First-principles data

Pb$_2$NaRbSe$_3$ (space group P$\bar{1}$, triclinic) | r²SCAN+rVV10 | unit cell volume 442.4 Å³ | number of atoms in the cell 14 | volume per atom 31.60 Å³
ScNbO$_4$ (scandium orthoniobate) (space group F$\bar{4}$3m, cubic) | HSE06 | unit cell volume (24 atoms) 676.7 Å³
α-tellurium(IV) oxide (space group P4$_1$2$_1$2, tetragonal) | r2SCAN | cell volume 179.2 Å³ | number of formula units Z 4
PtRh$_4$ (space group Immm, orthorhombic) | r2SCAN | cell volume 140.3 Å³ | number of formula units Z 2 | volume per atom 14.03 Å³